## Nb3V (space group Cmcm), uniaxial strain ε = -1% along [001]
r2SCAN results
a: 8.973 Å
cell parameter along the b axis: 9.321 Å
lattice parameter c: 3.216 Å
density: 8.139 g cm⁻³
⟨dNN⟩: 2.735 Å
distance from vanadium to the closest atom in its first coordination shell: 2.709 Å

## rock-salt PbTe
PBEsol results
a: 6.442 Å
density: 8.318 g cm⁻³
⟨dNN⟩: 3.221 Å
average nearest-neighbor distance around Pb (CN = 6): 3.221 Å
experiment: a = 6.46 Å (cubic, 298 K), density 8.16 g/cm³ (altaite, 293 K)

## HfTaN (space group P4/nmm), Zr_{Ta} defect, site fraction 1/8
r2SCAN results
a: 3.301 Å
lattice parameter c: 7.837 Å
d_avg (doped site to nearest atom): 2.188 Å
relative change in volume per atom: 1.056 %

## HfZr2TiN4 (space group Pmmm)
PBEsol results
a: 3.164 Å
cell parameter along the b axis: 4.469 Å
lattice parameter c: 6.314 Å
density: 8.645 g cm⁻³
⟨dNN⟩: 2.217 Å

## tetragonal YNbO4 (space group I4_1/a)
r2SCAN results
a: 5.198 Å
lattice parameter c: 10.98 Å
density: 5.502 g cm⁻³
⟨dNN⟩: 1.951 Å
distance from yttrium to the closest atom in its first coordination shell: 2.339 Å
d_max from Y to its first coordination shell: 2.375 Å
experiment: a = 5.16, c = 10.89 Å (fergusonite-(Y), scheelite type), density 5.7 g/cm³ (fergusonite, tetragonal, natural mineral)

## Cu2CrS4 (space group P-42m), biaxial ε∥ = +2%, (001) plane
r²SCAN+rVV10 results
a: 5.311 Å
lattice parameter c: 5.069 Å
density: 3.569 g cm⁻³
⟨dNN⟩: 2.167 Å
distance from chromium to the closest atom in its first coordination shell: 2.126 Å
d_max from Cr to its first coordination shell: 2.126 Å

## LaCuAuGe2 (space group I-4m2)
r2SCAN results
a: 4.317 Å
lattice parameter c: 10.48 Å
density: 9.260 g cm⁻³
⟨dNN⟩: 2.681 Å

## beta-Cr2N (space group P-31m), +1% uniaxial strain along [1-100]
r2SCAN results
a: 4.798 Å
lattice parameter c: 4.358 Å
density: 6.801 g cm⁻³
⟨dNN⟩: 1.916 Å
distance from chromium to the closest atom in its first coordination shell: 1.908 Å
d_max from Cr to its first coordination shell: 1.942 Å
experiment: unstrained Cr2N (hexagonal, P-31m): a = 4.795, c = 4.469 Å, density 6.51 g/cm³ (theoretical)

## Hf4C2AsSe (space group P-6m2)
r2SCAN results
a: 3.427 Å
lattice parameter c: 12.39 Å
density: 11.75 g cm⁻³
⟨dNN⟩: 2.418 Å
distance from selenium to the closest atom in its first coordination shell: 2.761 Å
d_max from Se to its first coordination shell: 2.761 Å